## W2Se3Te (space group C2/m)
rev-vdW-DF2 results
conventional cell volume: 524.3 Å³
number of formula units Z: 4
volume per atom: 21.85 Å³

## BaAl2Po4 (space group I422)
r2SCAN meta-GGA results
cell volume V: 541.9 Å³
number of formula units Z: 2